Computed values

Formula; Symmetry; Functional; Remark; Result
cubic CaHfF6; Fm-3m; TM; -; "conventional cell volume 614.5 Å³; number of formula units Z 4"
orthorhombic NiP; Pbca; r²SCAN; -; unit-cell volume (Z = 8) 200.0 Å³
tetragonal BaH2; P4/nmm; r²SCAN+rVV10; -; "volume of the conventional unit cell 110.5 Å³; number of formula units Z 2"
cubic Pt2CuZn; Fm-3m; BEEF-vdW; -; volume of the unit cell (Z = 4) 231.0 Å³
monoclinic Ta2SiO7; P21; r²SCAN+rVV10; -; "unit cell volume 263.6 Å³; number of atoms in the cell 20"
FePb3SeTe3; R3m; r²SCAN; not the ground state; volume of the conventional unit cell (hexagonal axes, 24 atoms) 722.8 Å³
Sr2CuWO6; I4/mmm; r²SCAN; -; cell volume V (20 atoms) 248.6 Å³
tetragonal CdRhGe3; I4mm; PET-OMat-S (machine-learned potential); -; "cell volume (10 atoms) 192.1 Å³; volume per atom 19.21 Å³"